CoCu (R-3m) by MEAM (force field) -> volume of the conventional unit cell (hexagonal axes) 69.65 Å³, number of atoms in the cell 6
HfZr3Zn2 (P4mm) by PET-OMat-S (machine-learned potential) -> unit cell volume 122.0 Å³, number of formula units Z 1